## C3 Si1 (space group P-4m2)
PBEsol results
unit cell volume: 31.72 Å³
number of formula units Z: 1